DFT results

Electrons in CoP3 [Im-3] was studied in r2SCAN + spin-orbit coupling (remark: The undoped crystal's own electrons and holes change the coefficient by 10 μV/K or more up to 10²⁰ per cm³ at 300 K, up to 10²¹ at 600 K and up to 10²¹ at 900 K, and the second set's often at heavier doping and lower temperature too. Those values, of which some even have their sign reversed, hang on the overlap, and on giving electrons and holes the same relaxation time. r2SCAN can close a real gap. HSE06 gives these bands a gap of 0.17 eV), where its Seebeck coefficient at 300 K and a carrier concentration of 1e+18 cm⁻³ equals -6 uV/K, its Seebeck coefficient at 300 K and a carrier concentration of 1e+19 cm⁻³ equals -30 uV/K, its Seebeck coefficient at 300 K and a carrier concentration of 1e+20 cm⁻³ equals -151 uV/K and its Seebeck coefficient at 300 K and a carrier concentration of 1e+21 cm⁻³ equals -101 uV/K.
Conduction electrons in LaPPd [P6$_3$/mmc, No. 194] was studied in HSE06 + spin-orbit coupling, where its Seebeck coefficient at 300 K and a carrier concentration of 1e+18 cm⁻³ equals -7 uV/K, its Seebeck coefficient at 300 K and a carrier concentration of 1e+19 cm⁻³ equals -7 uV/K, its Seebeck coefficient at 300 K and a carrier concentration of 1e+20 cm⁻³ equals -8 uV/K and its Seebeck coefficient at 300 K and a carrier concentration of 1e+21 cm⁻³ equals -13 uV/K.
Within r2SCAN + spin-orbit coupling, holes in CuHg2GaSe4 [I-42m] (remark: The undoped crystal's own electrons and holes change the coefficient by 10 μV/K or more up to 10¹⁹ per cm³ at 300 K, up to 10²⁰ at 600 K and up to 10²⁰ at 900 K, and the second set's often at heavier doping and lower temperature too. Those values, of which some even have their sign reversed, hang on the gap, and on giving electrons and holes the same relaxation time. r2SCAN can close a real gap) is found to have a Seebeck coefficient at 300 K and a carrier concentration of 1e+18 cm⁻³ of -59 uV/K, a Seebeck coefficient at 300 K and a carrier concentration of 1e+19 cm⁻³ of 118 uV/K, a Seebeck coefficient at 300 K and a carrier concentration of 1e+20 cm⁻³ of 156 uV/K and a Seebeck coefficient at 300 K and a carrier concentration of 1e+21 cm⁻³ of 73 uV/K.
Holes in Ruddlesden-Popper Sr2SnO4 [I4/mmm] was studied in HSE06 + spin-orbit coupling, where its Seebeck coefficient at 300 K and a carrier concentration of 1e+18 cm⁻³ equals 637 uV/K, its Seebeck coefficient at 300 K and a carrier concentration of 1e+19 cm⁻³ equals 440 uV/K, its Seebeck coefficient at 300 K and a carrier concentration of 1e+20 cm⁻³ equals 247 uV/K and its Seebeck coefficient at 300 K and a carrier concentration of 1e+21 cm⁻³ equals 83 uV/K.
Holes in Y2BeO4 [Pnma] was studied in HSE06 + spin-orbit coupling, where its Seebeck coefficient at 300 K and a carrier concentration of 1e+18 cm⁻³ equals 636 uV/K, its Seebeck coefficient at 300 K and a carrier concentration of 1e+19 cm⁻³ equals 439 uV/K, its Seebeck coefficient at 300 K and a carrier concentration of 1e+20 cm⁻³ equals 248 uV/K and its Seebeck coefficient at 300 K and a carrier concentration of 1e+21 cm⁻³ equals 107 uV/K.
Within r2SCAN + spin-orbit coupling, p-type conduction in F$_{11}$LaZr$_2$ [Ibam, No. 72] (remark: The holes are so heavy that they may hop rather than move in bands, which the calculation assumes) is found to have a Seebeck coefficient at 300 K and a carrier concentration of 1e+18 cm⁻³ of 734 uV/K, a Seebeck coefficient at 300 K and a carrier concentration of 1e+19 cm⁻³ of 536 uV/K, a Seebeck coefficient at 300 K and a carrier concentration of 1e+20 cm⁻³ of 339 uV/K and a Seebeck coefficient at 300 K and a carrier concentration of 1e+21 cm⁻³ of 150 uV/K.
Within HSE06 + spin-orbit coupling, conduction electrons in barium disulfide (BaS$_2$) [C2/c, No. 15] is found to have a Seebeck coefficient at 300 K and a carrier concentration of 1e+18 cm⁻³ of -675 uV/K, a Seebeck coefficient at 300 K and a carrier concentration of 1e+19 cm⁻³ of -477 uV/K, a Seebeck coefficient at 300 K and a carrier concentration of 1e+20 cm⁻³ of -284 uV/K and a Seebeck coefficient at 300 K and a carrier concentration of 1e+21 cm⁻³ of -104 uV/K.
P-type conduction in AlLi$_5$S$_4$ [P2$_1$/m, No. 11] was studied in r2SCAN + spin-orbit coupling, where its Seebeck coefficient at 300 K and a carrier concentration of 1e+18 cm⁻³ equals 555 uV/K, its Seebeck coefficient at 300 K and a carrier concentration of 1e+19 cm⁻³ equals 357 uV/K, its Seebeck coefficient at 300 K and a carrier concentration of 1e+20 cm⁻³ equals 168 uV/K and its Seebeck coefficient at 300 K and a carrier concentration of 1e+21 cm⁻³ equals 54 uV/K.
Conduction electrons in trilithium diindium tris(phosphate) (Li$_3$In$_2$(PO$_4$)$_3$) [R$\bar{3}$, No. 148] was studied in r2SCAN + spin-orbit coupling, where its Seebeck coefficient at 300 K and a carrier concentration of 1e+18 cm⁻³ equals -421 uV/K, its Seebeck coefficient at 300 K and a carrier concentration of 1e+19 cm⁻³ equals -229 uV/K and its Seebeck coefficient at 300 K and a carrier concentration of 1e+20 cm⁻³ equals -77 uV/K.
Conduction electrons in F$_4$KMoNaO$_2$ [P4/nmm, No. 129] was studied in HSE06 + spin-orbit coupling (remark: The electrons are so heavy that they may hop rather than move in bands, which the calculation assumes), where its Seebeck coefficient at 300 K and a carrier concentration of 1e+18 cm⁻³ equals -778 uV/K, its Seebeck coefficient at 300 K and a carrier concentration of 1e+19 cm⁻³ equals -579 uV/K, its Seebeck coefficient at 300 K and a carrier concentration of 1e+20 cm⁻³ equals -381 uV/K and its Seebeck coefficient at 300 K and a carrier concentration of 1e+21 cm⁻³ equals -182 uV/K.
Conduction electrons in CaB$_2$O(OH)$_6$·2H$_2$O [P$\bar{1}$, No. 2] was studied in HSE06 + spin-orbit coupling, where its Seebeck coefficient at 300 K and a carrier concentration of 1e+18 cm⁻³ equals -417 uV/K, its Seebeck coefficient at 300 K and a carrier concentration of 1e+19 cm⁻³ equals -225 uV/K and its Seebeck coefficient at 300 K and a carrier concentration of 1e+20 cm⁻³ equals -75 uV/K.
Within HSE06 + spin-orbit coupling, conduction electrons in CaLaO$_6$SbSr [Pc, No. 7] is found to have a Seebeck coefficient at 300 K and a carrier concentration of 1e+18 cm⁻³ of -405 uV/K, a Seebeck coefficient at 300 K and a carrier concentration of 1e+19 cm⁻³ of -215 uV/K, a Seebeck coefficient at 300 K and a carrier concentration of 1e+20 cm⁻³ of -72 uV/K and a Seebeck coefficient at 300 K and a carrier concentration of 1e+21 cm⁻³ of -25 uV/K.